First-principles data

According to PET-MAD-S 1.6+D3(BJ) (machine-learned potential), GaAl3B2N6 (space group P1, No. 1) has a cell volume V of 104.7 Å³, a number of formula units Z of 1 and a volume per atom of 8.728 Å³.
At the DFT (r2SCAN) level, CdPt2Fe (space group P4/mmm, No. 123) shows a unit cell volume of 62.08 Å³ and a number of atoms in the cell of 4.
At the vdW-DF-C09 level, AlB3N3Sb (space group Pmm2, No. 25) shows a unit cell volume (8 atoms) of 138.9 Å³ and a volume per atom of 17.36 Å³.
According to DFT (r2SCAN), ZrNbFe2 (space group Fm-3m) has a unit-cell volume (16 atoms) of 245.3 Å³.
At the DFT (r2SCAN) level, PaBaLi2F8 (space group I-4, No. 82) shows a volume of the unit cell (Z = 2) of 342.7 Å³.
According to PET-OMat-S (machine-learned potential), Mo2LaSi2C (space group P4/mmm, No. 123) has a unit cell volume (Z = 1) of 98.64 Å³ and a volume per atom of 16.44 Å³.
At the SevenNet-l3i5 (machine-learned potential) level, hexagonal Ni2In (space group P63/mmc) shows a volume of the conventional unit cell of 84.16 Å³ and a number of atoms in the cell of 6.
According to DFT (r2SCAN), Al3Nb4Sc2C3 (space group C2/c, No. 15) has a volume of the conventional unit cell (Z = 4) of 739.2 Å³ and a volume per atom of 15.40 Å³.
According to SevenNet-l3i5 (machine-learned potential), AlBiB2O6 (space group C2, No. 5) (remark: doubtful: it relaxed to a cell whose proportions differ from the given one's by over 8%) has a volume of the conventional unit cell (20 atoms) of 303.7 Å³.
According to DFT (r2SCAN), praseodymium disilicide (space group I41/amd, No. 141) has a cell volume of 254.0 Å³ and a number of atoms in the cell of 12.
According to DFT (r2SCAN), BiEuBa2O6 (space group P-1, No. 2) has a unit-cell volume (Z = 1) of 162.7 Å³.
At the r2SCAN+rVV10 level, SnPb3Te4 (space group R-3m, No. 166) shows a conventional cell volume (hexagonal axes, 24 atoms) of 805.9 Å³.
According to DFT-PBE, RhCr2B2 (space group Pnnm, No. 58) has a unit cell volume (20 atoms) of 193.0 Å³.
At the DFT-PBEsol level, Ti3Sn (space group Pm-3m) shows a unit cell volume (Z = 1) of 69.50 Å³.
At the DFT-PBEsol level, Ni2Pt3Fe5 (space group P4/mmm, No. 123) shows a unit-cell volume of 124.4 Å³, a number of atoms in the cell of 10 and a volume per atom of 12.44 Å³.
According to DFT (LDA), ZnCuNiTi (space group F-43m, No. 216) has a unit cell volume (16 atoms) of 193.0 Å³ and a volume per atom of 12.06 Å³.